DFT results

formula; space group; system; theory; remark; result
SbSO; No. 139; -; r2SCAN; -; volume 17.4 Å³ per atom
Li2HPO3·H2O; P21/c; Li vacancy, site 4e at 0.31 0.16 0.44; HSE06; further charges may be stable; "transition level above valence band (0/-1) 1.05 eV; transition level below conduction band (0/-1) 6.87 eV"